Simulation summary

Calculations on FrCuCl₄ (space group C2/c) with HSE06 yield a theoretical energy band gap of 1.75 eV.
Calculations on NiPtCl₆ (space group P-31c) with r2SCAN+U+rVV10 yield an average Bader volume per Ni atom of 10.0 Å3, an average Bader volume per Pt atom of 14.2 Å3 and an average Bader volume per Cl atom of 25.5 Å3.
Calculations on a neutral N vacancy in NiMn₃Mo₂N₆ (space group R3m) (nitrogen-rich environment) with r2SCAN yield a defect formation energy of 0.51 eV.
With HSE06+SOC, we obtain for AgHg₂InS₄ (space group I-42m) a ratio of electrical conductivity to relaxation time at 600 K without doping of 0.00068 ×10¹⁸ per Ω m s and a ratio of electrical conductivity to relaxation time at 900 K without doping of 0.024 ×10¹⁸ per Ω m s.
With r2SCAN+rVV10, we obtain for a film of PtSi (011) on Ni₂Si (100) a work of interfacial separation of 3.13 J/m², a shortest nearest-neighbor distance across the interface of 2.20 Å and a junction contact potential of 0.451 eV.
Calculations on MgRh₆Si₄ (space group P-6m2) with r2SCAN+SOC yield a near-Fermi-level density of states (DOS, window half-width ≈ 0.4 eV) of 0.363 states/eV per atom.
Calculations on Ba₂InBi₂ (space group P4/mbm) with r2SCAN+rVV10 yield a shear modulus G of 14.9 GPa, a Young's modulus of elasticity of 38.7 GPa, a Poisson's ratio ν of 0.30, a volumetric mass density of 7.01 g/cc, a bulk modulus of elasticity of 31.7 GPa and a universal elastic anisotropy (AU) of 1.0.
Calculations on Ru3Si (space group P21/m) with r2SCAN yield a volumetric mass density of 10.57 g/cc and a D(EF) of 0.50 per eV per atom.
With r2SCAN, we obtain for VNi3Rh (space group Cm) a ΔEf of -0.17 eV/atom.
Calculations on C10H14DyN3O10 (space group P-1) with r2SCAN+rVV10 yield a conduction-band density-of-states effective mass of 11 mₑ, a 300 K effective density of conduction-band states NC of 8.8e+20 per cm³, a gap to the next-higher conduction band of 0.06 eV, a hole DOS mass mdh of 19 mₑ, an effective density of states in the valence band at 300 K of 2.1e+21 per cm³ and an energy spacing of the two uppermost valence bands of 0.05 eV.
Calculations on Y₃Cu₂Zn₄ (space group C2/m) with r2SCAN yield a C11 of 118 GPa, a C12 of 64.2 GPa, a C13 of 47.9 GPa, a C22 of 135 GPa, a C23 of 65.7 GPa and a C33 of 108 GPa.
Calculations on SrLaAgCu (space group F-43m) with PBEsol yield a minimum optical phonon frequency ω_min at the Γ point (imaginary modes negative) of 60.61 1/cm, an electron-phonon interaction constant lambda of 0.418 and an electronic mean free path ℓ at 300 K of 5.188 nm.
Calculations on La₂FeSi₃ (space group Fmmm) with r2SCAN yield a magnetic moment per atom of 0.00 μB per atom.
Calculations on CaPt₁₂B₆ (space group R-3m) with r2SCAN yield an ε2^inter(3 eV) of 11 and an ε2^inter(5 eV) of 6.2.
Calculations on Pt₆AgSn (space group P4/mmm) with r2SCAN yield an ε′(633 nm) of -9.5 and an ε″(633 nm) of 27.
Calculations on MgZnW2N4 (space group P-3m1) with r2SCAN yield a mean longitudinal optical phonon energy of 36 meV.